Computed values

amorphous SiO₂-Al₂O₃-SrO (19 mol% Al₂O₃ and 7.1 mol% SrO, balance SiO₂) by r²SCAN (remark: a learned potential made the glass) → εs 5.307
Rh₄Pt₅Zn (P4/mmm) by r²SCAN → reflectivity (450 nm) 71 %, reflectivity (550 nm) 75 %, reflectivity (633 nm) 76 %, reflectivity (650 nm) 77 %
Ca2SiO4 (Pna21) by r²SCAN → crystallographic density Dx 3.17 g/cm3, E_hull (compound itself excluded from the hull) 21 meV/atom, cohesion energy 6.19 eV per atom [measured: density = 3.14 g/cm³ (α'L)]
NdZnAsO (P4/nmm), free carriers (electrons) by r²SCAN + spin-orbit coupling → Seebeck coefficient S at T = 600 K and doping concentration 1e+18 cm⁻³ -448 uV/K, Seebeck coefficient S at T = 600 K and doping concentration 1e+19 cm⁻³ -257 uV/K, Seebeck coefficient S at T = 600 K and doping concentration 1e+20 cm⁻³ -118 uV/K
Sr2InGaO5 (Cmc21), at 300 K by r²SCAN → third-order anharmonic force in classically sampled thermal configurations as a percent of the harmonic force 18, 4ph percentage of the scattering rate of heat-carrying modes 8, coherences' conductivity κC as a percentage of total lattice thermal conductivity 7
CuCdSnO₄ (Imma) by r²SCAN → energy above the convex hull 36 meV/atom, cohesion energy 4.16 eV per atom, crystallographic density Dx 6.66 g/cm3, formation energy with SOC -1.355 eV per atom
potassium lithium sulfate (KLiSO₄) (F-43m) by vdW-DF2 (remark: without LO-TO splitting) → maximum zone-center phonon frequency (no LO-TO splitting) 1020 cm-1
CsLuCuTe₃ (P2₁/m) by r²SCAN+rVV10 → principal EFG component Vzz at the Cs site -6.40 ×10²¹ V/m², Cs-site field-gradient asymmetry parameter 0.75, Cs quadrupolar coupling constant CQ (absolute value) 0.530 MHz, highest nuclear quadrupole resonance frequency of cesium 0.107 MHz, principal EFG component Vzz at the Lu site -5.25 ×10²¹ V/m², Lu-site field-gradient asymmetry parameter 0.47